{"compound": "LaSCl", "space_group": "P21/c", "method": "r²SCAN+rVV10 shifted to the HSE06 gap", "n_∞": 2.12, "electronic dielectric constant": 4.50, "RI at 589 nm": 2.20, "long-wavelength Δn": 0.108, "birefringence at 589 nm": 0.134, "V-number": 18}
{"compound": "NpOCl", "space_group": "R-3m", "method": "r²SCAN+rVV10", "chlorine 3p occupation number per atom": 5.3, "band center ε_3p − E_VBM of occupied Cl states [eV]": -4.58}
{"compound": "Cu2AgHf3", "space_group": "P4/mmm", "method": "SevenNet-l3i5 (machine-learned potential)", "frequency of the lowest Γ-point optical mode (negative values denote imaginary frequencies) [1/cm]": 54.73}
{"compound": "WFe2Pt", "space_group": "I-4m2", "method": "EAM (force field)", "elastic constant C11 [GPa]": 135.8, "elastic constant C12 [GPa]": 241.3, "elastic constant C13 [GPa]": 203.8, "elastic constant C33 [GPa]": 301.2, "elastic constant C44 [GPa]": 89.08}
{"compound": "molybdenite (molybdenum disulphide)", "space_group": "P6_3/mmc", "system": "Ga substitutional on Mo (Ga_Mo)", "method": "HSE06", "remark": "further charges may be stable", "zero-phonon line for electron capture in charge state 0 [eV]": 1.11, "Franck-Condon shift d_FC for capture of an electron by a center of charge 0 [eV]": 0.02, "PL band maximum ħω_max for radiative capture of a CBM electron in charge state 0 [eV]": 1.09, "emission FWHM at 300 K for electron capture in charge state 0 [eV]": 0.08}
{"compound": "VTa2B2", "space_group": "P4/mbm", "method": "r2SCAN", "⟨q_Bader⟩(Ta) [e]": 1.08, "⟨q_Bader⟩(V) [e]": 0.71, "⟨q_Bader⟩(B) [e]": -1.43}
{"compound": "C8H7NdO9 (010) surface", "space_group": "P-1", "system": "terminated by Nd over HO3, from the bulk band edges", "method": "r²SCAN+rVV10", "remark": "4f levels left out", "E_vac − E_CBM [eV]": 1.27}
{"compound": "Sn4Cu4Tm3", "space_group": "C2/m", "method": "r2SCAN", "reflectance trough wavelength [nm]": 610, "dip reflectance [%]": 47}
{"compound": "BaGe2O2N2", "space_group": "Pbcn", "method": "HSE06", "theoretical direct band gap [eV]": 4.86, "bandgap calculated with spin–orbit coupling (SOC) [eV]": 4.83}
{"compound": "AlGaCu2S4", "space_group": "I-4", "method": "r²SCAN + spin-orbit coupling", "relaxation-time-normalized electrical conductivity of the undoped crystal at 900 K [×10¹⁸ per Ω m s]": 0.00017}
{"compound": "Fe3CrSb2P6O24", "space_group": "R3", "method": "r²SCAN+U", "Cr magnetic moment [μB]": -2.44}
{"compound": "Dy(OH)2Cl", "space_group": "P21/m", "method": "r²SCAN+rVV10", "⟨q_Bader⟩(Dy) [e]": 2.25, "⟨q_Bader⟩(O) [e]": -1.33, "⟨q_Bader⟩(H) [e]": 0.59, "⟨q_Bader⟩(Cl) [e]": -0.77}
{"compound": "Ag6LaCa2", "space_group": "P6/mmm", "method": "r2SCAN", "worst-axis ρ_0λ [×10⁻¹⁶ Ω m²]": 18.6}
{"compound": "LiBaTe2", "space_group": "P4/nmm", "method": "r²SCAN+rVV10", "D(E_F) with spin-orbit interaction [per eV per atom]": 0.12}
{"compound": "CaF2", "space_group": "Fm-3m", "system": "Na on Ca's site next to interstitial H", "method": "HSE06", "binding energy E_b ((Na_Ca-H_i)[+1] formed from Na_Ca[0] + H_i[+1], positive means attraction) [eV]": 0.63, "binding energy E_b ((Na_Ca-H_i)[0] formed from Na_Ca[-1] + H_i[+1], positive means attraction) [eV]": 1.07, "binding energy E_b ((Na_Ca-H_i)[-2] formed from Na_Ca[-1] + H_i[-1], positive means attraction) [eV]": -0.34}
{"compound": "AlCo2Hf2", "space_group": "Cmmm", "method": "r2SCAN", "volume [Å3/atom]": 16.2}
{"compound": "AlSr3", "space_group": "P4/mmm", "method": "PET-OMAD-S (machine-learned potential)", "G_Hill [GPa]": 11.85, "VRH-averaged elastic modulus E [GPa]": 28.69, "elastic constant C11 [GPa]": 34.51, "elastic constant C12 [GPa]": 7.55, "elastic constant C13 [GPa]": 11.56, "elastic constant C33 [GPa]": 20.75}
{"compound": "H as an interstitial at the interface of CoSi2(110) on Si(110)", "system": "1.59×10¹⁴ per cm²", "method": "r2SCAN", "remark": "an idealized interface; this method failed its lab check", "electron Schottky barrier height [eV]": 0.41, "SBH for holes [eV]": 0.37}
{"compound": "LiF", "space_group": "Fm-3m", "method": "r2SCAN", "rigidity modulus [GPa]": 57.8, "Young's modulus (Y) [GPa]": 139, "Poisson's ratio σ": 0.20, "crystal density [g/cm3]": 2.71, "bulk modulus B [GPa]": 77.6, "universal anisotropy index A^U": 0.17, "measured": "shear modulus = 48 GPa (cubic, polycrystal, 293 K), Young's modulus = 116 GPa (cubic, 293 K, polycrystal average from single-crystal data), Poisson's ratio = 0.225, density = 2.6 g/cm³ (single crystal, 293 K), bulk modulus = 66.5 GPa (isothermal, static compression)"}
{"compound": "Ga2HgFeSr", "space_group": "P4/mmm", "method": "SevenNet-0 (machine-learned potential)", "remark": "not the ground state", "G_Hill [GPa]": 18.40, "VRH-averaged elastic modulus E [GPa]": 49.82, "elastic constant C11 [GPa]": 122.3, "elastic constant C12 [GPa]": 35.64, "elastic constant C13 [GPa]": 19.20, "elastic constant C33 [GPa]": 120.0}
{"compound": "InPd2Zr2Sb", "space_group": "I-42d", "system": "conduction electrons", "method": "HSE06 + spin-orbit coupling", "Seebeck coefficient at 600 K and a carrier concentration of 1e+18 cm⁻³ [uV/K]": -560, "Seebeck coefficient at 600 K and a carrier concentration of 1e+19 cm⁻³ [uV/K]": -428, "Seebeck coefficient at 600 K and a carrier concentration of 1e+20 cm⁻³ [uV/K]": -235, "Seebeck coefficient at 600 K and a carrier concentration of 1e+21 cm⁻³ [uV/K]": -76}
{"compound": "TlPbI3 (thallium lead iodide)", "space_group": "Cmcm", "system": "(001)-oriented surface, terminated by half a plane of TlI over I, from the bulk band edges", "method": "r²SCAN+rVV10", "E_vac − E_CBM [eV]": 3.65}
{"compound": "Pd2MgLa2", "space_group": "P4/mbm", "method": "r2SCAN", "real part of the dielectric constant at a wavelength of 633 nm": -4.6, "imaginary part of the relative permittivity at 633 nm": 12}
{"compound": "wurtzite-derived zinc antimony nitride (100) surface", "method": "r²SCAN+rVV10", "specific surface energy [J/m²]": 1.42}